BaSr2(AsO4)2 (R-3m), holes in the valence band by r²SCAN + SOC (remark: The holes are so heavy that they may hop rather than move in bands, which the calculation assumes) -> thermopower at 900 K for a doping level of 1e+18 cm⁻³ 892 μV K⁻¹, thermopower at 900 K for a doping level of 1e+19 cm⁻³ 694 μV K⁻¹, thermopower at 900 K for a doping level of 1e+20 cm⁻³ 496 μV K⁻¹, thermopower at 900 K for a doping level of 1e+21 cm⁻³ 298 μV K⁻¹
rhombohedral HgIn (11-20)/cubic SrSe (100) by r²SCAN+rVV10 -> closest atomic contact across the interface 2.90 Å, dipole-induced potential shift at the interface 1.18 eV
CuP10 (copper phosphide) (P-1), point defect S_P, site 2i at 0.25 0.91 0.55 by r²SCAN+rVV10 with HSE06 band edges -> (+1/0) level relative to the valence band maximum 1.20 eV, (+1/0) level's depth below the conduction band minimum 0.47 eV, (0/-1) level relative to the valence band maximum 1.39 eV, (0/-1) level's depth below the conduction band minimum 0.28 eV
Ca2PdIn8 intermetallic (P4/mmm) by r²SCAN -> principal EFG component Vzz at the Ca site 0.15 ×10²¹ V/m², calcium electric field gradient (EFG) asymmetry parameter 0.00, Ca quadrupolar coupling magnitude 0.147 MHz, highest Ca NQR frequency 0.031 MHz, principal EFG component Vzz at the Pd site -0.77 ×10²¹ V/m², palladium electric field gradient (EFG) asymmetry parameter 0.00
Pr2Be2GeO7 (P-421m), at 600 K by r²SCAN -> third- to second-order force ratio F3/F2 in percent at classical thermal displacements 22, percentage contribution of four-phonon processes to the scattering of heat-carrying phonons 8, percentage contribution of tunneling to thermal conductivity 15
L10 AuCu by rev-vdW-DF2 -> density of states within about 0.2 eV of the Fermi energy 0.303 states/eV per atom, mean Fermi speed 11.18 10⁵ m/s
Y4O(NO3)(OH)9 (P21) by HSE06 -> calculated Eg 5.28 eV
Y3MgIn2 intermetallic (Cmmm) by r²SCAN -> real part of the dielectric constant at a wavelength of 633 nm -1.5, optical dielectric constant (imaginary part, 633 nm) 27
Ca2Pt4CuSi3 (calcium platinum copper silicide) (P-4m2) by r²SCAN -> imaginary part of the interband dielectric function at 3 eV 8.1, imaginary part of the interband dielectric function at 5 eV 6.1
Zr6GaSb2 (zirconium gallium antimonide) (P-62m) by r²SCAN -> single-crystal elastic constant C11 209 GPa, single-crystal elastic constant C12 83.9 GPa, single-crystal elastic constant C13 80.1 GPa, single-crystal elastic constant C33 159 GPa, single-crystal elastic constant C44 71.4 GPa
La2O2(SO4) (C2/c), point defect H_i by HSE06 -> (+1/-1) level relative to the valence band maximum 4.48 eV, (+1/-1) level's depth below the conduction band minimum 2.31 eV
I-42d AgAlSe2(110) on I-42d AgGaSe2(110), fit 2 by HSE06 (remark: not checked against measurements) -> hole barrier from AgAlSe2 into AgGaSe2 -0.27 eV, electron barrier from AgGaSe2 into AgAlSe2 0.64 eV
MnAuGa intermetallic (P63/mmc) by HSE06 -> total magnetic moment per atom 1.46 μB per atom
GdNi2As2 (gadolinium nickel arsenide) (I4/mmm) by r²SCAN -> compression modulus 123 GPa
V4Mn2Ge3C3 (C2/c) by r²SCAN -> V/N 11.8 Å³ per atom
TiNiRhIn intermetallic (F-43m) by r²SCAN -> imaginary part of the interband dielectric function at 0.5 eV 133, imaginary part of the interband dielectric function at 0.75 eV 50, imaginary part of the interband dielectric function at 1 eV 24, imaginary part of the interband dielectric function at 1.25 eV 14, imaginary part of the interband dielectric function at 1.5 eV 25, imaginary part of the interband dielectric function at 2 eV 19